{"compound": "O5PuSe", "space_group": "P21/m, no. 11", "method": "r²SCAN+rVV10", "net magnetization [Bohr magnetons per atom]": 0.29}
{"compound": "Au2V", "space_group": "Cmcm, no. 63", "system": "+1.2% biaxial strain in the (010) plane", "method": "HSE06", "net magnetization [Bohr magnetons per atom]": 0.00}
{"compound": "CaMgSe2", "space_group": "Fd-3m, no. 227", "method": "r²SCAN+rVV10", "net magnetization [Bohr magnetons per atom]": 0.00}
{"compound": "CuLuO3", "space_group": "P63cm, no. 185", "method": "r²SCAN+U+rVV10", "net magnetization [Bohr magnetons per atom]": 0.00}
{"compound": "Cr2FeGeN", "space_group": "Pmm2, no. 25", "method": "r2SCAN", "net magnetization [Bohr magnetons per atom]": 0.00}
{"compound": "Cu2S6SiZn3", "space_group": "C2, no. 5", "method": "HSE06", "net magnetization [Bohr magnetons per atom]": 0.00}
{"compound": "AgCoSc2", "space_group": "P4/mmm, no. 123", "method": "r2SCAN", "net magnetization [Bohr magnetons per atom]": 0.00}
{"compound": "GaRe2Zr3", "space_group": "P-3m1, no. 164", "method": "r2SCAN", "net magnetization [Bohr magnetons per atom]": 0.00}
{"compound": "MnAu2Al", "space_group": "Pmmm", "system": "on the lattice of MnAu2Ga", "measured": "unstrained MnAu2Al (Fm-3m): saturation moment per atom = 0.775 μB", "method": "TM", "net magnetization [Bohr magnetons per atom]": 0.00}
{"compound": "Mo2VSe2Te4", "space_group": "P3m1", "method": "revTPSS", "net magnetization [Bohr magnetons per atom]": 0.11}
{"compound": "TiMo2Mn2Ru4Zn2Sb", "space_group": "I4/mmm", "method": "r2SCAN", "net magnetization [Bohr magnetons per atom]": 0.00}
{"compound": "CoGeRe", "space_group": "P-62m, no. 189", "system": "on the lattice of MnCoGe", "method": "MS-PBEl", "net magnetization [Bohr magnetons per atom]": 0.27}
{"compound": "low clinoferrosilite (FeO3Si)", "method": "r²SCAN+U", "net magnetization [Bohr magnetons per atom]": 0.00}
{"compound": "Hf2NbIn", "space_group": "P4/mmm", "method": "r2SCAN", "net magnetization [Bohr magnetons per atom]": 0.00}
{"compound": "F6HgNaRb2", "space_group": "I4/mmm, no. 139", "method": "r2SCAN", "net magnetization [Bohr magnetons per atom]": 0.10}
{"compound": "Ti3Te2", "space_group": "I4/mmm", "method": "PBEsol", "net magnetization [Bohr magnetons per atom]": 0.00}
{"compound": "CrF2MnO2", "space_group": "Cmmm, no. 65", "method": "r²SCAN+rVV10", "net magnetization [Bohr magnetons per atom]": 1.17}
{"compound": "Li8O6Os", "space_group": "P-1, no. 2", "method": "r2SCAN", "net magnetization [Bohr magnetons per atom]": 0.00}
{"compound": "Br5IMoRb2", "space_group": "I4mm, no. 107", "method": "r2SCAN", "net magnetization [Bohr magnetons per atom]": 0.22}
{"compound": "AsCoCr", "space_group": "P-62m, no. 189", "method": "r2SCAN", "net magnetization [Bohr magnetons per atom]": 1.42}
{"compound": "TiNb4MoSn2", "space_group": "P-4m2", "method": "r2SCAN", "net magnetization [Bohr magnetons per atom]": 0.00}
{"compound": "AlFe8Ta2Ti", "space_group": "P3m1, no. 156", "method": "r2SCAN", "net magnetization [Bohr magnetons per atom]": 1.26}
{"compound": "AcLuS3", "space_group": "Pnma, no. 62", "method": "r²SCAN+rVV10", "net magnetization [Bohr magnetons per atom]": 0.00}
{"compound": "Gd4Zn3Si5", "space_group": "Pmm2", "method": "r2SCAN", "net magnetization [Bohr magnetons per atom]": 0.00}